| crystal | symmetry | method | result |
|---|---|---|---|
| Fe₁₀OF₁₉ | Amm2, No. 38 | r²SCAN+U | E_hull 14 meV atom⁻¹; density 4.27 g cm⁻³ |
| Mg4CdS5 | I-4m2 | r2SCAN | E_hull 27 meV atom⁻¹; atomization energy per atom 3.75 eV per atom; density 2.65 g cm⁻³ |
| Na₃Ba₂PaS₆ | C2/m, No. 12 | r²SCAN+rVV10 | E_hull 25 meV atom⁻¹; atomization energy per atom 4.68 eV per atom; density 4.00 g cm⁻³; ΔEf with SOC -1.924 eV per atom |
| Y₂HfS₅ | Cmcm, No. 63 | r²SCAN+rVV10 | E_hull 116 meV atom⁻¹; atomization energy per atom 5.94 eV per atom; density 4.03 g cm⁻³; ΔEf with SOC -2.090 eV per atom |
| CsAcGeO₄ | P2₁/m, No. 11 | r2SCAN | E_hull 34 meV atom⁻¹; atomization energy per atom 5.34 eV per atom; density 5.72 g cm⁻³; ΔEf with SOC -2.558 eV per atom |
| Ba6YCu3O11 | Cm | r2SCAN | E_hull 47 meV atom⁻¹; atomization energy per atom 5.15 eV per atom; density 5.99 g cm⁻³ |
| Rb2BiCu3F12 | C2/m | r²SCAN+U | E_hull 30 meV atom⁻¹; density 4.90 g cm⁻³; ΔEf with SOC -2.237 eV per atom |
| CaAu₂O₄ | I4₁/a, No. 88 | r2SCAN | E_hull 0.0 meV atom⁻¹; atomization energy per atom 4.14 eV per atom; density 9.09 g cm⁻³; ΔEf with SOC -1.263 eV per atom |